DFT results

Within HSE06, Ag2PbBr4 (space group C2/m) (biaxial ε_∥ = -0.75%, (010) plane) is found to have a lowest q = 0 optical phonon frequency ν_opt (minus sign if imaginary) of 22.09 cm-1.
lithium hexafluoroarsenate(V) (LiAsF6) (space group R-3) was studied in PBEsol, where its lowest q = 0 optical phonon frequency ν_opt (minus sign if imaginary) equals 83.09 cm-1.
ZnSiN2 (space group R-3m) was studied in PET-OMat-S (machine-learned potential), where its lowest q = 0 optical phonon frequency ν_opt (minus sign if imaginary) equals 85.77 cm-1.
Within PET-OMat-S (machine-learned potential), W3Sn (space group Pm-3n) is found to have a lowest q = 0 optical phonon frequency ν_opt (minus sign if imaginary) of 72.94 cm-1.
TiNi2Si2 (space group I4/mmm) (under an applied pressure of 10 GPa) was studied in HSE06, where its lowest q = 0 optical phonon frequency ν_opt (minus sign if imaginary) equals 160.3 cm-1.
Sn2ZrS3Se3 (space group P3m1) (at 2 GPa) was studied in PET-OMAD-S+D3(BJ) (machine-learned potential), where its lowest q = 0 optical phonon frequency ν_opt (minus sign if imaginary) equals 33.62 cm-1.
Sr2TeBr2 (space group R-3m) (+2.25% uniaxial strain parallel to [0001]) was studied in rev-vdW-DF2, where its lowest q = 0 optical phonon frequency ν_opt (minus sign if imaginary) equals 54.22 cm-1.
Within PET-OMAD-S (machine-learned potential), Cu2InBTe2Se2 (space group P1) is found to have a lowest q = 0 optical phonon frequency ν_opt (minus sign if imaginary) of 51.78 cm-1.
Within optB86b-vdW, beta-lead monoxide (space group Pbcm) (biaxial ε_∥ = +1%, (100) plane) is found to have a lowest q = 0 optical phonon frequency ν_opt (minus sign if imaginary) of 46.36 cm-1.
Within r2SCAN, CaAg4P2 (space group Cmmm) is found to have a lowest q = 0 optical phonon frequency ν_opt (minus sign if imaginary) of 71.66 cm-1.
Within LDA, hexagonal GeSb4Te7 (space group P-3m1) is found to have a lowest q = 0 optical phonon frequency ν_opt (minus sign if imaginary) of 21.29 cm-1.
W2AuPd3 (space group Pmm2) was studied in EAM (force field), where its lowest q = 0 optical phonon frequency ν_opt (minus sign if imaginary) equals 10.24 cm-1.
NiNbP2 (space group P63/mmc) was studied in PBEsol, where its lowest q = 0 optical phonon frequency ν_opt (minus sign if imaginary) equals 130.3 cm-1, its 300 K lattice-scattering resistivity in the basal plane equals 21.34 μΩ·cm, its phonon resistivity ρ_ph parallel to c at T = 300 K equals 9.554 μΩ·cm, its electron-phonon coupling constant λ equals 0.299 and its electronic mean free path ℓ at 300 K equals 9.627 nm.
BaTiO3 (space group Amm2) was studied in r2SCAN+D3(BJ)-ATM, where its lowest q = 0 optical phonon frequency ν_opt (minus sign if imaginary) equals -78.81 cm-1, its ⟨ε_∞⟩ equals 5.371 and its polarization-averaged long-wavelength refractive index equals 2.318. When it is measured, the refractive index is 2.395 (orthorhombic, at 589 nm, least principal value). When BaTiO3 (P4mm) is measured, the electronic permittivity is 5.8 (from n squared).
Within HSE06, AlSn3Cu2 (space group Fmm2) is found to have a lowest q = 0 optical phonon frequency ν_opt (minus sign if imaginary) of 67.94 cm-1.
LiS8 (space group P-1) was studied in r2SCAN+D3(BJ), where its lowest q = 0 optical phonon frequency ν_opt (minus sign if imaginary) equals -53.47 cm-1.
Ba3Al2MoO9 (space group P-3m1) (under an applied pressure of 4 GPa) was studied in B3LYP+SOC, where its lowest q = 0 optical phonon frequency ν_opt (minus sign if imaginary) equals 33.32 cm-1.
Within PBEsol, Hf3TaC4 (space group P4/mmm) is found to have a lowest q = 0 optical phonon frequency ν_opt (minus sign if imaginary) of 114.9 cm-1, a 300 K lattice-scattering resistivity in the basal plane of 17.23 μΩ·cm, a phonon resistivity ρ_ph parallel to c at T = 300 K of 13.52 μΩ·cm, an electron-phonon coupling constant λ of 0.399 and an electronic mean free path ℓ at 300 K of 10.04 nm.
CaMgGe3 (space group Pmn21) was studied in PET-MAD-S 1.6 (machine-learned potential), where its lowest q = 0 optical phonon frequency ν_opt (minus sign if imaginary) equals 21.52 cm-1.
Ru2NiAl3 (space group P-3m1) (under an applied pressure of 2.5 GPa) was studied in r2SCAN, where its lowest q = 0 optical phonon frequency ν_opt (minus sign if imaginary) equals 199.4 cm-1.
Mn2FePb (space group P4/mmm) was studied in MACE-MPA-0 (machine-learned potential) (remark: doubtful: it relaxed to a cell whose proportions differ from the given one's by over 8%), where its lowest q = 0 optical phonon frequency ν_opt (minus sign if imaginary) equals 79.32 cm-1.
Within HSE12s, Ir3Rh (space group Pm-3m) is found to have a lowest q = 0 optical phonon frequency ν_opt (minus sign if imaginary) of 148.7 cm-1.
In2O3 (space group Pbcn) was studied in r2SCAN+D4, where its lowest q = 0 optical phonon frequency ν_opt (minus sign if imaginary) equals 96.05 cm-1, its ⟨ε_∞⟩ equals 4.648 and its polarization-averaged long-wavelength refractive index equals 2.156. In experiments on In2O3 (Ia-3), the electronic permittivity is 4.08 (single crystal) and the refractive index is 1.958.
KSmSe2 (space group R-3m) (under an applied pressure of 1.5 GPa) was studied in r2SCAN, where its lowest q = 0 optical phonon frequency ν_opt (minus sign if imaginary) equals 104.3 cm-1.
Within HSE06, zinc-blende indium(III) phosphide (space group F-43m) (biaxial ε_∥ = +1%, (110) plane) is found to have a lowest q = 0 optical phonon frequency ν_opt (minus sign if imaginary) of 292.7 cm-1.
Within PBEsol, ZrRu2In (space group Fm-3m) is found to have a lowest q = 0 optical phonon frequency ν_opt (minus sign if imaginary) of 150.7 cm-1 and an electronic mean free path ℓ at 300 K of 4.197 nm.
Ga2AlAs3 (space group P3m1) (+3.6% biaxial strain in the (0001) plane) was studied in PBEsol, where its lowest q = 0 optical phonon frequency ν_opt (minus sign if imaginary) equals 37.79 cm-1.
NbMo2 (space group I4/mmm) was studied in PET-OMat-S (machine-learned potential), where its lowest q = 0 optical phonon frequency ν_opt (minus sign if imaginary) equals 185.0 cm-1.
rutile VO2 (space group P42/mnm) (at 4.5 GPa) was studied in LDA, where its lowest q = 0 optical phonon frequency ν_opt (minus sign if imaginary) equals -194.8 cm-1.
Sn8PbSi (space group I-4) (at the lattice parameters of Sn8GeSi) was studied in r2SCAN, where its lowest q = 0 optical phonon frequency ν_opt (minus sign if imaginary) equals 44.53 cm-1.
Within r2SCAN, BaAg5 (space group F-43m) is found to have a lowest q = 0 optical phonon frequency ν_opt (minus sign if imaginary) of 41.64 cm-1.
Within PBEsol, CsLaSe2O8 (space group P-3m1) (remark: doubtful: two programs disagree under PBEsol) is found to have a lowest q = 0 optical phonon frequency ν_opt (minus sign if imaginary) of -36.83 cm-1.